Computed values

zinc gallium aluminum selenide ZnGaAlSe₄ (space group I4̄), electron carriers; r²SCAN + SOC; 300 K Seebeck coefficient when doped to 1e+18 carriers per cubic centimeter: -288 μV/K; 300 K Seebeck coefficient when doped to 1e+19 carriers per cubic centimeter: -117 μV/K; 300 K Seebeck coefficient when doped to 1e+20 carriers per cubic centimeter: -39 μV/K